| Compound | Space group | System | Functional | Average DOS within approximately ±0.2 eV of the Fermi level [states/eV per atom] |
|---|---|---|---|---|
| Sc<sub>4</sub>PAs<sub>3</sub> | Cmmm, #65 | ε = +3% along [010], all other strain components zero | AM05 | 0.132 |
| Ca4AuO5 | I4/m | - | PBEsol | 0.459 |